Q: What does MACE-MPA-0 (machine-learned potential) give for Ba₂RuBO₆ (Fm3̄m) (remark: not the ground state)?
A: The unit cell volume is 474.8 Å³ and the number of formula units Z is 4.

Q: What does r2SCAN meta-GGA give for K5Na3Ta3Nb5O24 (P1)?
A: The unit cell volume is 507.6 Å³, the number of formula units Z is 1 and the volume per atom is 12.69 Å³.

Q: What does DFT (PBE) give for lithium cyanamide (I4/mmm)?
A: The unit cell volume (10 atoms) is 119.7 Å³.

Q: What does HISS give for Hf₆CNO (P312)?
A: The unit cell volume (Z = 1) is 139.8 Å³.